DFT results

## C54 titanium disilicide (Fddd, No. 70)
optB88-vdW results
density of states within about 0.4 eV of the Fermi energy: 0.381 states/eV per atom

## (101) ZrIn$_{3}$ surface (I4/mmm, No. 139), top layer In, then In, In and Zr
r2SCAN meta-GGA results
work function Φ: 4.5 eV

## ErNi4Cd (F-43m, #216)
r2SCAN meta-GGA results
E$_{f}$: -0.4 eV per atom

## antifluorite K2Se (Fm-3m)
r²SCAN+rVV10 results
energy separation between the two highest valence bands: 0.00 eV

## La3ReO6Cl3 (P63/m)
r2SCAN meta-GGA results
Re-site μ$_{spin}$ magnitude (incl. SOC): 0.46 μ_B

## BaSrPt$_{2}$ (P$\bar{6}$m2, No. 187)
r2SCAN meta-GGA results
plasma frequency: 1.62 eV
root-mean-square Fermi velocity: 3.77 ×10⁵ m/s
electrical resistivity times electron MFP: 85.0 ×10⁻¹⁶ Ω m²
minimum unscreened plasma frequency: 1.39 eV
max. plasma freq.: 1.99 eV
ρλ product along the best axis: 59.9 ×10⁻¹⁶ Ω m²

## HfNi$_{4}$Zn$_{2}$Ge (P4/mmm, No. 123)
optB88-vdW results
V/N: 13 Å3/atom

## Cmcm Hf3AlN(021) on I-42d AgAlS2(101)
r²SCAN+rVV10 results
shortest interatomic distance across the interface: 2.50 Å
interface dipole potential step ΔV: 0.0421 eV

## NbNi$_{12}$Sb$_{3}$ (P4/mmm, No. 123)
r2SCAN meta-GGA results
compression modulus: 191 GPa

## Sr2NiRhGe2 (Ibam)
r²SCAN+rVV10 results
absolute value of eQV_zz/h at the germanium nucleus: 12.9 MHz
highest NQR transition frequency for Ge: 2.14 MHz

## HfZr$_{5}$ (P6/mmm, No. 191)
r2SCAN meta-GGA results
phonon energy ħω below which 50% of the resistivity ρ(77 K) arises: 14 meV

## dicalcium stannate (Pbam, No. 55), -1.5% biaxial strain in the (001) plane
rigid-ion Morse (force field) results
softest optical mode frequency at q = 0 (negative if unstable): 95.94 cm^-1